{"formula": "C₁₆H₂₀CuMo₆N₆O₂₂", "sg": "P1̄, No. 2", "xc": "r²SCAN+rVV10", "μ_0M_s [T]": 0.016}
{"formula": "ScZn₂Zr", "sg": "Amm2, No. 38", "xc": "GGA-PBEsol", "remark": "without LO-TO splitting", "ω_max(Γ) [cm-1]": 237}
{"formula": "Ca₂Ga₃Zn₅", "sg": "Ibam, No. 72", "xc": "r²SCAN", "shear modulus of elasticity [GPa]": 32.9, "E-modulus [GPa]": 84.6, "lateral contraction ratio ν": 0.29, "density [g/cm^3]": 5.48, "bulk modulus of elasticity [GPa]": 65.5, "A^U": 0.27}
{"formula": "monoclinic Ba₂Bi₂O₅(100) with a trigonal Te(101̄0) overlayer", "xc": "r²SCAN+rVV10 with HSE06 band edges", "VBO (Te − Ba₂Bi₂O₅) [eV]": 1.89, "CBO (Te − Ba₂Bi₂O₅) [eV]": -0.43}
{"formula": "Ti2MnCoRh2Ga2", "sg": "P-4m2", "xc": "r²SCAN", "μ_0M_s [T]": 0.18, "spin polarization P at the Fermi energy [%]": -14}
{"formula": "Sc₄Si₃", "sg": "I4̄3d, No. 220", "xc": "r²SCAN", "solar energy absorption of an opaque layer [%]": 47, "visible light transmission (VLT) through a 10 nm film [%]": 27, "⟨ε2^inter⟩ (800–2500 nm)": 33}
{"formula": "AsCa₄Ga₅", "sg": "P3̄m1, No. 164", "xc": "r²SCAN", "atomic volume [Å^3/atom]": 23}
{"formula": "NpCm2N4", "sg": "Pbam", "xc": "r²SCAN", "M_tot [μB per formula unit]": 15, "μ_0M_s [T]": 1.69}